First-principles data

Formula & Symmetry & Method & Result & measured \\
\hline
(CNCl)(CCl4) & P3m1 & r²SCAN+D4 & ρ 1.65 g cm⁻³; energy above the convex hull of competing phases 199 meV/atom & - \\
LuBi2ReO8 & C2 & r2SCAN & ρ 5.92 g cm⁻³; cohesion energy 5.18 eV atom⁻¹ & - \\
BaVS3 & Cmc21 & r2SCAN & ρ 4.05 g cm⁻³; energy above the convex hull of competing phases 15 meV/atom; cohesion energy 4.77 eV atom⁻¹ & BaVS3 (hexagonal, P63/mmc): density = 4.28 g/cm³ (X-ray diffraction) \\
rhombohedral BaTiO3 & - & r2SCAN & ρ 5.94 g cm⁻³; energy above the convex hull of competing phases -41 meV/atom; cohesion energy 6.46 eV atom⁻¹ & BaTiO3 (P4mm): density = 6.04 g/cm³ \\